Simulation summary

crystal & symmetry & system & theory & remark & Seebeck coefficient at 600 K (doping 1e+18 per cm³) [μV/K] & Seebeck coefficient at 600 K (doping 1e+19 per cm³) [μV/K] & Seebeck coefficient at 600 K (doping 1e+20 per cm³) [μV/K] & Seebeck coefficient at 600 K (doping 1e+21 per cm³) [μV/K] \\
\hline
AgP3Se6 & C2 & holes & r²SCAN + SOC & The undoped crystal's own electrons and holes change the coefficient by 10 μV/K or more up to 10¹⁸ per cm³ at 900 K, and the second set's often at heavier doping and lower temperature too. Those values hang on the gap, and on giving electrons and holes the same relaxation time. r2SCAN usually makes a gap too narrow. HSE06 gives these bands a gap of 1.38 eV & 574 & 378 & 199 & 87 \\